Computed values

Within PET-OMat-S (machine-learned potential), GeO2 (P1, #1) is found to have a volume of the conventional unit cell of 241.4 Å³ and a number of atoms in the cell of 12. CrGe2 (Fmmm) was studied in optB88-vdW, where its volume of the unit cell (Z = 4) equals 172.4 Å³. RbMn4O8 (Cm, #8) was studied in r²SCAN, where its unit cell volume equals 283.1 Å³ and its number of atoms in the cell equals 26. Ca2Y4Pt5Au (I4/mmm, #139) was studied in PET-MAD-S 1.6 (machine-learned potential), where its unit cell volume equals 519.2 Å³ and its number of atoms in the cell equals 24. InAl2AsP2 (Cmc21) was studied in r2SCAN+rVV10, where its unit-cell volume (24 atoms) equals 544.3 Å³ and its volume per atom equals 22.68 Å³. Within HSE06, AuSn2Sb (C2/m, #12) is found to have a cell volume (8 atoms) of 205.6 Å³ and a volume per atom of 25.70 Å³. Within SevenNet-l3i5 (machine-learned potential), Mn3ZnC (Pm-3m, #221) is found to have a unit cell volume (5 atoms) of 58.24 Å³. Within LDA, Mg4CdZnO6 (P-3m1, #164) is found to have a unit-cell volume (Z = 1) of 115.6 Å³ and a volume per atom of 9.635 Å³. In4GaAlSb6 (P3m1) was studied in r²SCAN, where its volume of the unit cell equals 398.2 Å³ and its number of atoms in the cell equals 12. CsNdTe2 (R-3m, #166) was studied in MACE-MPA-0 (machine-learned potential), where its volume of the conventional unit cell (hexagonal axes) equals 514.2 Å³ and its number of formula units Z equals 3. Within r²SCAN, Mo3Cr3Ga2 (Pmm2, #25) is found to have a unit cell volume (8 atoms) of 113.1 Å³. Within r2SCANh, Ba8CaSn7O16 (P1) is found to have a cell volume (32 atoms) of 628.5 Å³.